First-principles data

Compound, Space group, Case, Theory, Remark, Result, observed
Mg6Ga2N, Fm-3m, -, DFT (r2SCAN), -, wavelength at the reflectance minimum 620 nm; dip reflectivity R_dip 48 %, -
SrPdCl6, R-3m, -, DFT (r2SCAN), doubtful, static dielectric constant 10.6, -
C2H3N3O4SZn, P-1, -, r2SCAN+rVV10, -, formation energy per atom -0.73 eV atom⁻¹, -
AlB2-type scandium diboride, P6/mmm, -, vdW-DF2, -, formation energy per atom -0.76 eV atom⁻¹, "formation enthalpy -63.3 kcal/mol, or -0.915 eV/atom (298 K)"
Ru2Al3, I4/mmm, +2% uniaxial strain along [100], PET-OMat-S (machine-learned potential), -, wavenumber of the lowest-lying optical phonon at the Brillouin zone centre (negative if imaginary) 138.5 cm-1, -
SbBiTeSe2, Cm, -, SCAN+rVV10, -, formation energy per atom -0.20 eV atom⁻¹, -
Mo2AsS2, P2_1/m, -, DFT (r2SCAN), -, real permittivity ε′ at 633 nm 13; Im(ε) at 633 nm 10, -
dicesium uranium hexachloride, P-3m1, -, r2SCAN+U and HSE06, -, highest polar LO phonon frequency 294 cm-1, -
Sr4CaAl9, R-3m, -, DFT (r2SCAN), -, density of states at the Fermi level 0.43 per eV per atom, -
Pd2CuCd, P4/mmm, -, "Meep, on r2SCAN", -, wire-grid extinction ratio (ER) at λ = 248 nm 19.2 dB; TM transmittance of the wire-grid polarizer at 248 nm 42 %, -
Eu3HgSTe3, R3m, +1% biaxial strain in the (11-20) plane, DFT (r2SCAN), -, DOS within ~0.2 eV of EF 1.718 states/eV per atom; degree of spin polarisation around EF 96.86 %; largest atomic spin magnetic moment 6.882 μB; total energy per atom referenced to zero strain 0.829 meV per atom; average in-plane stress (tensile positive) 0.468 GPa, -
AgMgMnCl6, P-31c, -, r2SCAN+U, -, silver 4d density of states at the Fermi energy per eV per silver atom 0.35; manganese 3d density of states at the Fermi energy per eV per manganese atom 0.45; chlorine 3p density of states at the Fermi energy per eV per chlorine atom 0.22, -
SrCuO2, Cmcm, -, DFT (r2SCAN), -, formation energy per atom -1.94 eV atom⁻¹, -
Hf4AlC2, Cmcm, -, r2SCAN with the coupling to phonons, -, γ (r2SCAN) 8.58 mJ/(mol K²), -
lanthanum platinum borocarbide, I4/mmm, "(101) surface plane, a half layer of La termination above Pt", DFT (r2SCAN), -, tensile surface stress τ averaged over in-plane directions 2.3 N/m, -
MgRu2Si, Cmcm, -, DFT (r2SCAN), -, formation energy per atom -0.41 eV atom⁻¹, -